DFT results

formula & space group & system & functional & remark & result \\
\hline
GaV₃O₈ & No. 8 & - & PBEsol+SOC & - & magnetic moment 0.17 μ_B/atom \\
AlN & - & As_{N} center & DFT-HSE06 & As_N can rearrange into a lower defect; at or just beyond a band edge in HSE06 & acceptor ionization energy (0/−) 5.73 eV; trap depth E_c − E_t (0/−) -0.13 eV \\
Pna2₁ MgSiN₂ (010)/R3̄m B (011̄2) interface & - & - & r²SCAN+rVV10 with HSE06 band edges & - & valence-band edge of MgSiN₂ above that of B -2.55 eV; conduction-band edge of MgSiN₂ above that of B 0.981 eV \\
AlMg₂AgSe₄(102) surface & No. 121 & - & r²SCAN+rVV10 & - & surface IP 5.81 eV \\
a-Ge₃₁Te₁₆Se₅₃ (at.%) & - & - & r²SCAN+rVV10 & a learned potential made the glass; its conductivities tend to be high & minimum thermal conductivity at 300 K (Cahill-Pohl model) 0.27 W/(m·K); Cahill minimum lattice thermal conductivity κ_min at high temperature 0.27 W/(m·K); longitudinal elastic wave speed 2.33 km/s; v_T 1.27 km/s \\
BiNd₂O₂ & No. 139 & - & SevenNet-0 (machine-learned potential) & - & minimum optical phonon frequency ω_min at the Γ point (imaginary modes negative) 47.94 cm⁻¹ \\
Y₁₀Si₃Sb₃ & No. 189 & - & DFT-r2SCAN & - & magnetic moment 0.00 μ_B/atom \\
HfTi2Os3Al6 & Imm2 & - & DFT-PBEsol & - & calculated energy gap 0.18 eV \\
Pd₁₄FeHf₅ & No. 83 & double counting: fixed, bands: pbesol, kelvin: 600 & PBEsol+DMFT at 600 K with a fixed double counting & - & proportion of states on the magnetic ions at the poorer edge of the DMFT band gap, defined as 0 if the gap is absent or set by a broad band 0.00 % \\
Al₄S₄TeSe & No. 8 & ε_biax = -1.5% in the (100) plane & HSE06+D3(BJ) & without LO-TO splitting & highest phonon wavenumber at q = 0 (without LO–TO splitting) 523 cm⁻¹ \\
SrTa on amorphous HfO2 & - & - & DFT-r2SCAN & a learned potential made the glass; this method failed a lab check: effective work function on HfO₂ & effective metal work function 3.23 eV \\
ScHfZn4 & Pmmm & - & DFT-r2SCAN & metallic, and in good metals electrons carry most of the heat & B/G 1.50; P-wave velocity V_P 4.94 km/s; S-wave velocity V_S 2.93 km/s; average speed of sound 3.25 km/s; Θ_D 378 K; κ_min 0.92 W/(m·K) \\
ZnO/Mg₀.₁₂₅Cd₀.₁₂₅Zn₀.₇₅O interface (substrate: In₀.₁₂₅Ga₀.₈₇₅N(101̄0)) & - & - & HSE06 + SOC & this method failed a lab check: barrier for holes & valence-band edge of ZnO above that of Mg₀.₁₂₅Cd₀.₁₂₅Zn₀.₇₅O 0.0732 eV \\
VRhCuS₄ & No. 74 & - & DFT-r2SCAN & - & shear modulus G 40.4 GPa; Young's modulus E 108 GPa; transverse contraction ratio 0.34; theoretical density 4.86 g/cc; K 110 GPa; universal anisotropy index A^U 0.06 \\
Mn₁₅VSr₈Sb₁₆ & No. 8 & - & r²SCAN+rVV10 & - & maximum local magnetic moment 4.24 μ_B; magnetization 0.02 T; energy advantage of parallel spin alignment over the best alternative arrangement -222 meV per magnetic atom \\
Lu₂O₄ & No. 12 & - & r²SCAN+U ΔSCF, scaled to measurement & - & estimated lowest 4f→5d absorption energy of Ce³⁺ 2.93 eV \\
P6₃/mmc NbSe₂ (0001) on Pnnm RuSb₂ (010), lattice match 3 & - & - & r²SCAN+rVV10 & this method failed a lab check: work of separation & work of separation 0.521 J/m2 \\
ZnCuHf & No. 189 & - & DFT-r2SCAN & - & shear modulus G 65.4 GPa; Young's modulus E 170 GPa; transverse contraction ratio 0.30; theoretical density 10.9 g/cc; K 140 GPa; universal anisotropy index A^U 1.6 \\
Zn₅TiHf₂ & No. 139 & - & DFT-r2SCAN & - & N(E_F) 0.35 per eV per atom \\
ZrSe₃/PtTe₂ heterobilayer & - & - & r²SCAN+rVV10 with HSE06 band edges & unreliable, as it has next to no gap; this method failed a lab check: barrier for holes & valence-band edge of PtTe₂ above that of ZrSe₃ 1.080 eV \\
Rh₄GdB₄ & No. 137 & - & DFT-r2SCAN & - & theoretical density 9.65 g/cc; signed distance to the hull of all other phases (positive above) 25 meV atom⁻¹; cohesive energy 6.21 eV per atom; DOS at the Fermi level 0.47 per eV per atom \\
Se2S & C2 & As on S's site & DD-RSH-CAM & - & acceptor ionization energy (0/−) 1.08 eV; trap depth E_c − E_t (0/−) 1.18 eV \\
TaMnCa₂O₆ & No. 11 & - & r²SCAN+U & - & lattice vibrational free energy at 50 K 63 meV atom⁻¹; lattice vibrational free energy at 100 K 62 meV atom⁻¹; lattice vibrational free energy at 200 K 53 meV atom⁻¹; lattice vibrational free energy at 298 K 36 meV atom⁻¹; lattice vibrational free energy at 600 K -51 meV atom⁻¹; lattice vibrational free energy at 1000 K -223 meV atom⁻¹ \\
AlAs & - & nearest-neighbor Si_{Al}–Hᵢ pair & DFT-HSE06 & - & metastable trap level E_t − E_v (2+/+) 0.84 eV; metastable trap depth E_c − E_t (2+/+) 1.25 eV; metastable trap level E_t − E_v (+/0) 0.21 eV; metastable donor ionization energy (+/0) 1.88 eV \\
WAl₂O₆ & No. 136 & 300 K & DFT-r2SCAN & - & third- to second-order force ratio F_3/F_2 in percent at classical thermal displacements 13; % of heat-carrying phonon scattering from 4ph processes 3; wave-like tunneling share of κ_L in percent 4 \\
Ga₃Ni₂Co₃ & No. 6 & - & DFT-r2SCAN & - & formation enthalpy -0.21 eV per atom \\
Cu2PdAsSe4 & I-4 & - & DFT-r2SCAN & - & N(E_F) 0.59 per eV per atom \\
Pt₃NiLa₂Si₄ & No. 115 & - & DFT-r2SCAN & - & distance between the nearest nickel and silicon atoms 2.45 Å; distance between the nearest platinum and silicon atoms 2.45 Å; distance between the nearest lanthanum and silicon atoms 3.25 Å \\
SnGa₄Zn & No. 12 & - & DFT-r2SCAN & - & Sn 5s electron count per atom (filled states) 1.5; occupied Sn 5s band centre relative to E_F -6.37 eV; Sn 5p electron count per atom (filled states) 2.2; occupied Sn 5p band centre relative to E_F -3.34 eV \\
RaBON & No. 161 & - & r²SCAN+D4 & - & magnetic moment 0.00 μ_B/atom \\
TaRhSi & Pnma & - & DFT-r2SCAN & - & N(E_F) 0.17 per eV per atom \\
Sr₂TlNaBr₆ & No. 146 & - & r²SCAN+rVV10 & - & effective mass of electrons in the (001) plane 0.87 m_e; effective mass of electrons along the crystallographic c axis 1.3 m_e \\